DFT results

Formula & Space group & Method & Magnetic moment per atom [μB per atom] \\
\hline
Bi2FeTe4 & Pnma & r2SCAN & 0.00 \\
Y$_{12}$Co$_4$H & P1 & r2SCAN & 0.01 \\